Rb2Ba2NpO6 [C2/m]; r2SCAN meta-GGA; magnetic moment at the Np site 1.03 μB
TlNp2Br8 [P-1, no. 2]; r2SCAN+U; magnetic moment at the Np site 3.45 μB
HfCo5 [Cmmm, no. 65]; r2SCAN meta-GGA; magnetic moment at the Hf site -0.28 μB
Cs2LiEuI6 [Fm-3m, no. 225]; r2SCAN+rVV10; magnetic moment at the Eu site 6.46 μB; magnetic moment at the I site -0.06 μB
NaNpSnBr6 [P-31c, no. 163]; r2SCAN+U; magnetic moment at the Np site 3.77 μB
MnNi2Zn [Fm-3m, no. 225]; r2SCAN meta-GGA; magnetic moment at the Mn site 3.63 μB; magnetic moment at the Ni site 0.74 μB; magnetic moment at the Zn site -0.05 μB
Na4MnNp3N8 [P-1, no. 2]; r2SCAN meta-GGA; magnetic moment at the Mn site 3.34 μB
Rb3ScU2S6 [C2/m, no. 12]; r2SCAN+rVV10; magnetic moment at the Sc site 0.13 μB; magnetic moment at the U site 2.52 μB
Mn2Ni9Pd [P4/mmm, no. 123]; r2SCAN meta-GGA; magnetic moment at the Mn site 3.57 μB; magnetic moment at the Pd site 0.27 μB
TlBe2WF8 [R-3, no. 148]; r2SCAN+U; magnetic moment at the W site 1.54 μB
SrCaAu2Ge2 [P-3m1, no. 164]; r2SCAN meta-GGA; magnetic moment at the Sr site 0.05 μB; magnetic moment at the Ca site 0.04 μB; magnetic moment at the Au site 0.06 μB; magnetic moment at the Ge site 0.14 μB
Cd5MnCl12 [C2/m]; r2SCAN+U+rVV10; magnetic moment at the Mn site 4.51 μB
Ca2RhO3 [Immm, no. 71]; r2SCAN meta-GGA; magnetic moment at the Rh site 0.61 μB
Ru2ZnSn [Fm-3m, no. 225]; r2SCAN meta-GGA; magnetic moment at the Ru site 0.22 μB
Cs2CuMnS4 [Fddd, no. 70]; r2SCAN+rVV10; magnetic moment at the Cu site -0.09 μB; magnetic moment at the Mn site 2.10 μB; magnetic moment at the S site -0.04 μB
HfNi4Ir [F-43m, no. 216]; r2SCAN meta-GGA; magnetic moment at the Hf site -0.11 μB; magnetic moment at the Ni site 0.43 μB; magnetic moment at the Ir site 0.32 μB
TiTaFe4 [F-43m, no. 216]; r2SCAN meta-GGA; magnetic moment at the Ti site -0.85 μB; magnetic moment at the Ta site -0.59 μB; magnetic moment at the Fe site 2.39 μB
Rb2CuF4 [Cmce, no. 64]; r2SCAN meta-GGA; magnetic moment at the Cu site 0.76 μB
KPb2NpCl8 [P2/m]; r2SCAN+rVV10; magnetic moment at the Np site 3.68 μB
monoclinic europium oxide hydroxide; r2SCAN meta-GGA; magnetic moment at the Eu site 5.96 μB
Ca2ScPuO6 [P21/c]; r2SCAN meta-GGA; magnetic moment at the Pu site 2.72 μB
Sc4FeBi [C2/c, no. 15]; r2SCAN meta-GGA; magnetic moment at the Fe site -1.93 μB
ZrTiCoIr [F-43m, no. 216]; r2SCAN meta-GGA; magnetic moment at the Zr site -0.04 μB; magnetic moment at the Ti site 0.10 μB; magnetic moment at the Co site 1.66 μB; magnetic moment at the Ir site 0.20 μB
VPd14Sn [P4/mmm, no. 123]; r2SCAN meta-GGA; magnetic moment at the V site 1.72 μB